Simulation summary

Q: What does PBEsol+DMFT give for the Fe-Co-Ni compound FeCo2Ni2 [R3m] (-0.75% (0001) biaxial strain)?
A: The maximum dynamically screened moment of a d shell in the paramagnetic state is 1.440 μ_B, the largest instantaneous d-shell magnetic moment is 2.231 μ_B and the mass enhancement factor is 2.341.